At the r2SCAN level, Ge_{Si} in amorphous Si2N2O (averaged over sites, Fermi energy at the valence band maximum, relative to elemental Ge and Si) (remark: the same calculation in HSE06 failed its lab check in oxides; a learned potential made the glass) shows a defect formation energy E_f in the +1 charge state of 3.15 eV, a defect formation energy E_f in the 0 charge state of 3.06 eV, a defect formation energy E_f in the -1 charge state of 6.23 eV and a defect formation energy E_f in the -2 charge state of 8.46 eV.